Computed values

orthorhombic MnMoN [Pmn21] (double counting: following, bands: r2scan, kelvin: 600) was studied in r2SCAN+DMFT at 600 K, paramagnetic, where its paramagnet's gap by DMFT equals 0.0 eV.
Within r2SCAN+SOC, omeiite (OsAs2) [Pnnm] (remark: The undoped crystal's own electrons and holes change the coefficient by 10 μV/K or more up to 10¹⁸ per cm³ at 600 K and up to 10¹⁹ at 900 K, and the second set's often at heavier doping and lower temperature too. Those values, of which some even have their sign reversed, hang on the gap, and on giving electrons and holes the same relaxation time. r2SCAN usually makes a gap too narrow. HSE06 gives these bands a gap of 1.20 eV) is found to have a undoped conductivity over relaxation time (600 K) of 0.010 ×10¹⁸ per Ω m s and a undoped conductivity over relaxation time (900 K) of 0.23 ×10¹⁸ per Ω m s.
Within r²SCAN, tetragonal CaY4Zn5 [P4/mmm] is found to have a shear modulus of 36.0 GPa, a Young's modulus of 89.5 GPa, a Poisson ratio of 0.24, a density of 5.22 g/cm³, a hydrostatic bulk modulus of 58.0 GPa and a universal anisotropy index of 0.44.
YRh2P [Cmcm] was studied in r²SCAN, where its resistivity times mean free path along worst axis equals 31.6 ×10⁻¹⁶ Ω m².
Within r2SCAN+U+rVV10, monoclinic CsRbMnBr4 [P21/m] is found to have a net moment of 0.00 μB per atom.
Within r²SCAN, tetragonal ScPt8 [I4/mmm] is found to have a wavelength (dip in reflectance) of 420 nm and a reflectance (dip in reflectance) of 54 %.
monoclinic LaFeIrSi2 [C2] was studied in GGA-PBEsol, where its density of states within about 0.4 eV of the Fermi level equals 0.548 states/eV per atom and its energy relative to the I-4m2 order equals -3.175 meV/atom.
NiAlIrO6 [P-31c] was studied in r2SCAN+U, where its resistivity times mean free path along worst axis equals 40.3 ×10⁻¹⁶ Ω m² and its spin polarisation of current equals 81 %.
Within r2SCAN+rVV10 with HSE06 band edges, a Si vacancy in orthorhombic Cu2CdSiTe2Se2 [Fmm2] (in the growth that favours it most) is found to have a formation energy with Fermi level at valence band top (charge +2) of 1.99 eV, a formation energy with Fermi level at valence band top (charge -3) of 4.42 eV and a formation energy with Fermi level at valence band top (charge -4) of 6.22 eV.
Ge on the In site (site 1 of 5) in triclinic In5AlP4Sb2 [P1] (1 in 20) was studied in r²SCAN (remark: doubtful), where its substitution energy equals 0.91 eV.
YMg4Ga2 [P42/mnm] was studied in r²SCAN, where its mean Bader basin volume (Y) equals 19.3 Å³ and its mean Bader basin volume (Ga) equals 45.6 Å³.
orthorhombic LaPd2Sn3 [Pbcm] was studied in r²SCAN, where its electrons per atom (filled shells, Sn 5s) equals 1.4, its band centre from the Fermi level (filled shells, Sn 5s) equals -7.42 eV, its electrons per atom (filled shells, Sn 5p) equals 2.6 and its band centre from the Fermi level (filled shells, Sn 5p) equals -2.92 eV.
tetragonal K3Na2AuO2Te [P-4m2] was studied in GGA-PBEsol, where its hole mass (harmonic mean over directions) equals 1.376 m_e.
trigonal CsNaCeF6 [P-31c] was studied in HSE, where its calculated least direct gap equals 5.48 eV, its calculated band gap with spin-orbit coupling equals 5.34 eV and its calculated least direct gap with spin-orbit coupling equals 5.34 eV.
monoclinic C14S4F8 [P21/c] was studied in r2SCAN+rVV10 shifted to the HSE06 gap, where its refractive index at long wavelengths equals 1.91, its electronic permittivity equals 3.66, its refractive index at 589 nm equals 1.99, its birefringence at long wavelengths equals 0.378, its birefringence at 589 nm equals 0.430 and its Abbe number equals 16.
triclinic Zr4Ni [P-1] was studied in r²SCAN, where its volume equals 20.5 Å³ per atom.
monoclinic Au4Ag5In [C2/m] was studied in WC (remark: doubtful: it includes the strain energy of another functional's geometry), where its energy of formation equals -0.08 eV per atom.
Hg2CdZnS4 [I-42m] was studied in DD-r2SCANH with spin-orbit coupling, where its excess of the least direct gap over the band gap by DD-r2SCANH equals 0.00 eV.
Within r2SCAN+rVV10, triclinic C32H22CuN8O4S4 [P1] is found to have a mean spins with what they induce (Cu) of 1 μB.
Within GGA-PBEsol, monoclinic KNa2PO3S [Cm] (-1.5% biaxial strain in the (001) plane, other dimensions held) (remark: without LO-TO splitting) is found to have a top optical phonon of 1035 cm⁻¹.
tetragonal CaPdAgSi2 [I-4m2] was studied in PET-OMAD-S (machine-learned potential) (remark: without LO-TO splitting), where its top optical phonon equals 417 cm⁻¹.
Within r2SCAN with HSE06 band edges, Mg on Na's site in CsNaTiO3 [Cmcm] (remark: further charges may be stable) is found to have a unpaired electrons (charge +1) of 0.00 and a unpaired electrons (charge 0) of 1.
tetragonal ordered Hf0.8Zr0.2C [I4/m] was studied in r²SCAN, where its product of λ and the phonons' mean square energy in r2SCAN equals 495 meV² and its logarithmic mean energy of the phonons that couple in r2SCAN equals 39.0 meV.
Y5AsTe4 [I4/mmm] was studied in r2SCAN+rVV10, where its energy of formation equals -1.63 eV per atom.